Calculated properties

Q: What does DFT-r2SCAN give for NiCo3Zr4(110) in Im-3m, cubic (slab: large)?
A: The F adsorption energy (r2SCAN) is -2.572 eV.

Task: estimate the DFT-r2SCAN result for hexagonal tantalum diboride(10-11).
Answer: F adsorption energy (r2SCAN) -1.168 eV